Simulation summary

We ran r2SCAN on Fe3Co4Pt (space group P4/mmm) and found that its free-carrier plasma frequency is 5.98 eV, its root mean square (RMS) electron velocity on the Fermi surface is 5.48 ×10⁵ m/s, its resistivity–mean free path product (ρλ) is 10.2 ×10⁻¹⁶ Ω m², its minimum plasma energy ħω_p is 5.85 eV, its plasma frequency along the direction where it is highest is 6.23 eV and its ρλ along the most favorable axis is 9.75 ×10⁻¹⁶ Ω m².